Simulation summary

| Compound | Space group | Functional | Computed energy band gap [eV] |
|---|---|---|---|
| BaCaCu2P2 | P-3m1, trigonal | r2SCAN+D3(BJ) | 0.00 |